GaHf$_2$Sb$_3$ (space group P$\bar{4}$m2)
functional: vdW-DF3-opt2
unit cell volume (Z = 1): 132.5 Å³

zinc-blende AlSb
functional: SCAN+rVV10
unit cell volume: 234.0 Å³
number of atoms in the cell: 8

cyclododecasulfur (S)
functional: rev-vdW-DF2
unit cell volume (24 atoms): 607.2 Å³

MnBiCsCl$_6$ (space group P312)
functional: r²SCAN+rVV10
unit cell volume (Z = 1): 306.4 Å³

Sn$_2$AgTi$_6$ (space group P$\bar{6}$2m)
functional: MACE-MPA-0 (machine-learned potential)
unit cell volume: 164.7 Å³
number of atoms in the cell: 9
volume per atom: 18.30 Å³

Ca2LaBiO6 (space group C2/m)
functional: DFT (r2SCAN)
unit cell volume (Z = 2): 303.4 Å³

CsSbTe$_2$ (space group R3m)
functional: r²SCAN+D4
unit cell volume (hexagonal axes): 472.2 Å³
number of atoms in the cell: 12

UAsTe (space group P4/nmm)
functional: DFT-LDA
unit cell volume: 140.0 Å³
number of formula units Z: 2

Ga2AlInO6 (space group R3)
functional: MACE-MPA-0 (machine-learned potential)
unit cell volume (hexagonal axes, 30 atoms): 312.1 Å³

BaZnC$_2$O$_6$ (space group R$\bar{3}$m)
functional: DFT (r2SCAN)
unit cell volume (hexagonal axes, 30 atoms): 367.2 Å³

AlZn$_2$Ni$_4$Ge (space group P4/mmm)
functional: DFT (PBEsol)
unit cell volume: 93.28 Å³
number of atoms in the cell: 8

Be$_3$Li$_4$O$_5$ (space group C2)
functional: DFT (r2SCAN)
unit cell volume: 179.0 Å³
number of formula units Z: 2

Ba3Cu2O6 (space group Cmmm)
functional: HSE06+D3
unit cell volume (Z = 2): 356.2 Å³

Sn2AlTaO6 (space group R-3)
functional: MACE-MPA-0 (machine-learned potential)
unit cell volume (hexagonal axes): 368.1 Å³
number of atoms in the cell: 30

Ag (space group Fm-3m)
functional: MACE-MPA-0 (machine-learned potential)
unit cell volume: 72.07 Å³
number of atoms in the cell: 4

Co$_2$W (space group Fd$\bar{3}$m)
functional: DFT-LDA
remark: doubtful
unit cell volume (24 atoms): 273.0 Å³

Nb$_2$Rb$_3$AsSe$_{11}$ (space group Cc)
functional: LAK
unit cell volume (Z = 4): 2121 Å³
volume per atom: 31.19 Å³

Ni$_5$Si (space group Cmmm)
functional: DFT (r2SCAN)
unit cell volume: 125.4 Å³
number of atoms in the cell: 12

ScLuF$_6$ (space group P$\bar{3}$m1)
functional: SevenNet-l3i5+D3(BJ) (machine-learned potential)
unit cell volume: 103.4 Å³
number of atoms in the cell: 8

Bi$_2$AgKO$_4$ (space group C2)
functional: r²SCAN+rVV10
unit cell volume (16 atoms): 268.2 Å³

Te5Se (space group C2)
functional: r²SCAN+rVV10
unit cell volume: 395.8 Å³
number of formula units Z: 2

In$_4$NP$_2$As (space group R3m)
functional: GFN1-xTB (tight binding)
unit cell volume (hexagonal axes): 586.3 Å³
number of atoms in the cell: 24

Ba$_3$P$_{14}$ (space group P$\bar{3}$)
functional: r²SCAN+rVV10
unit cell volume: 463.9 Å³
number of atoms in the cell: 17

Bi$_3$PbRh$_4$ (space group P$\bar{6}$m2)
functional: DFT (PBEsol)
unit cell volume: 164.0 Å³
number of formula units Z: 1

La2CoMnO6 (space group R-3)
functional: DFT (PBEsol)
unit cell volume (hexagonal axes): 338.7 Å³
number of atoms in the cell: 30
volume per atom: 11.29 Å³

Hg$_6$CaCl$_8$ (space group R$\bar{3}$)
functional: r²SCAN+rVV10
unit cell volume (hexagonal axes, 45 atoms): 1468 Å³
volume per atom: 32.63 Å³

Sn$_3$Y$_2$S$_6$ (space group C2/m)
functional: HSE06+D3
unit cell volume: 538.6 Å³
number of atoms in the cell: 22

cubic PbBaO$_3$
functional: DFT (PBEsol)
unit cell volume (Z = 1): 79.29 Å³
volume per atom: 15.86 Å³

HfZnO$_3$ (space group R3c)
functional: r²SCAN+rVV10
unit cell volume (hexagonal axes): 343.2 Å³
number of formula units Z: 6

Re3V3Pt2 (space group P-6m2)
functional: DFT (PBEsol)
unit cell volume: 112.7 Å³
number of atoms in the cell: 8
volume per atom: 14.09 Å³

Zn$_8$Ni$_4$Mg (space group I4/mmm)
functional: DFT (r2SCAN)
unit cell volume: 347.9 Å³
number of atoms in the cell: 26

YScGe (space group I4/mmm)
functional: PET-OMat-S (machine-learned potential)
unit cell volume (Z = 4): 281.1 Å³
volume per atom: 23.43 Å³